Computed values

tetragonal Ag$_3$Ba$_2$MgZn$_4$ [P-4m2, #115] was studied in r2SCAN meta-GGA, where its energy above hull equals 85 meV/atom, its cohesive energy equals 2.20 eV/atom, its states at Fermi level equals 0.51 per eV per atom, its unenhanced Sommerfeld coefficient equals 11.9 mJ/(mol K²) and its density equals 6.17 g/cm³.
Within PBEsol+DMFT, tetragonal SnV$_2$ [I4/mmm, #139] is found to have an electronic heat capacity coefficient γ of 6.837 mJ/(mol K²).
Within r2SCAN meta-GGA, hexagonal Al$_5$Ni$_2$ [P6$_3$/mmc, #194] is found to have an energy above hull of 32 meV/atom, a cohesive energy of 4.33 eV/atom, a states at Fermi level of 0.40 per eV per atom, an unenhanced Sommerfeld coefficient of 6.58 mJ/(mol K²) and a density of 4.31 g/cm³.
Within PBEsol+DMFT, the (110) surface plane of tetragonal Ni$_2$PtRh [P4mm, #99] (7.5 Å thick layer) is found to have an electronic heat capacity coefficient γ of 39.760 mJ/(mol K²).
rhombohedral CCa$_2$Ni$_6$Sn [R-3m, #166] (-2.4% (0001) biaxial strain) was studied in PBEsol+DMFT, where its electronic heat capacity coefficient γ equals 13.86 mJ/(mol K²).
orthorhombic MoTi [Cmme, #67] was studied in PBEsol+DMFT, where its electronic heat capacity coefficient γ equals 7.866 mJ/(mol K²).
Within r²SCAN+U, trigonal Fe$_2$O$_9$ScSr$_3$ [P-3m1, #164] is found to have an energy above hull of 25 meV/atom, a states at Fermi level of 0.16 per eV per atom, an unenhanced Sommerfeld coefficient of 5.7 mJ/(mol K²) and a density of 5.26 g/cm³.
B2 ruthenium aluminide (RuAl) [Pm-3m, #221] ([001]–[110] shear strain: +3%) was studied in PBEsol+DMFT, where its electronic heat capacity coefficient γ equals 4.632 mJ/(mol K²).
Within r²SCAN+rVV10, BaAgBiS3 [P21/m] is found to have a vibrational entropy (50 K) of 41.4 J/(mol K), a vibrational entropy (100 K) of 100.2 J/(mol K), a vibrational entropy (200 K) of 185.4 J/(mol K), a vibrational entropy (298 K) of 241.2 J/(mol K), a vibrational entropy (600 K) of 343.2 J/(mol K) and a vibrational entropy (1000 K) of 418.8 J/(mol K).
Within r2SCAN meta-GGA, triclinic Ge$_3$La$_2$ [P-1, #2] is found to have an energy above hull of 14 meV/atom, a cohesive energy of 4.76 eV/atom, a states at Fermi level of 0.43 per eV per atom, an unenhanced Sommerfeld coefficient of 5.10 mJ/(mol K²) and a density of 6.53 g/cm³.
Within PBEsol+DMFT, the (101) surface of TaNbC2 [I41/amd] (4.0 Å film) is found to have an electronic heat capacity coefficient γ of 3.936 mJ/(mol K²).
orthorhombic AuPtRuV [Pmmm, #47] (under biaxial strain of +3% in the (100) plane, other dimensions fixed) was studied in PBEsol+DMFT, where its electronic heat capacity coefficient γ equals 21.216 mJ/(mol K²).